Calculated properties

ordered Hf0.5Zr0.5IrAs (space group No. 115) by BEEF-vdW → volume 19.5 Å³/atom
Y2CoSi (space group No. 38) by r2SCAN meta-GGA → magnetisation 0.12 T, spin polarisation at Fermi level -46 %
CuAlSTe (space group No. 24) by PET-OMAD-S (machine-learned potential) → bulk modulus 68 GPa
Ba2Pt3Zn5 (space group Ibam) by r2SCAN meta-GGA → electrons per atom (filled shells, Ba 5p) 6.0, band centre from the Fermi level (filled shells, Ba 5p) -13.39 eV, electrons per atom (filled shells, Pt 5d) 9.4, band centre from the Fermi level (filled shells, Pt 5d) -2.98 eV, electrons per atom (filled shells, Zn 3d) 10, band centre from the Fermi level (filled shells, Zn 3d) -7.34 eV
WNi4Pt5 (space group P4/mmm) by r2SCAN meta-GGA → states at the Fermi level 0.94 per eV per atom
Cs3KAg2H6 (space group P-3m1) by HSE06 hybrid DFT → calculated band gap 3.09 eV
Ta2MoCo (space group Fm-3m) by r2SCAN meta-GGA → nearest neighbours (Ta–Co) 2.73 Å, nearest neighbours (Ta–Mo) 2.73 Å
ZrSi2O6 (space group C2/c), interstitial Si by DD-RSH-CAM → transition level above valence band (0/-1) 6.82 eV, transition level below conduction band (0/-1) 2.36 eV, transition level above valence band (-1/-2) 7.42 eV, transition level below conduction band (-1/-2) 1.76 eV
AgLiSn2Br6 (space group R3) by DFT (PBEsol) → lowest optical phonon at the zone centre (negative if imaginary) 36.57 cm⁻¹, mean electronic relative permittivity 5.381, long-wavelength refractive index (mean over directions) 2.320, birefringence (extraordinary less ordinary index) -0.028
ScPd2Cu3 (space group No. 15) by r2SCAN meta-GGA → volume 14.1 Å³/atom
ZnSeO3 (space group Pbca), (001) surface, ending in O over Zn by r2SCAN meta-GGA → surface energy 0.44 J/m2
weberite-type Sm3TaO7 (space group No. 63) by r2SCAN meta-GGA → depth of the self-trapped electron's level 1.98 eV, electron self-trapping energy 0.83 eV